At the r2SCAN+rVV10 level, SrLa3Te4 [Cmmm, No. 65] shows a unit cell volume of 550.4 Å³ and a number of atoms in the cell of 16. According to DFT-r2SCAN, FrKMnF5 [Pmmm, No. 47] has a cell volume V of 158.1 Å³ and a number of atoms in the cell of 8. According to PET-MAD-S 1.6+D3(BJ) (machine-learned potential), Ga4AlAs5 [R3m, No. 160] has a volume of the conventional unit cell (hexagonal axes, 30 atoms) of 674.1 Å³. According to DFT-r2SCAN, HfPtSi [F-43m] has a unit cell volume (12 atoms) of 223.8 Å³. At the r2SCAN+U level, Li3BiMnO6 [C2, No. 5] shows a conventional cell volume of 236.5 Å³ and a number of atoms in the cell of 22. According to DFT-r2SCAN, YAcSe2 [R3m, No. 160] has a volume of the unit cell (hexagonal axes) of 337.0 Å³, a number of atoms in the cell of 12 and a volume per atom of 28.08 Å³. According to DFT-r2SCAN, ZrOSe [P213] has a volume of the unit cell (Z = 4) of 199.7 Å³. At the DFT-PBEsol level, Sr2PbTiO6 [P4/mmm, No. 123] shows a conventional cell volume of 134.9 Å³ and a number of atoms in the cell of 10.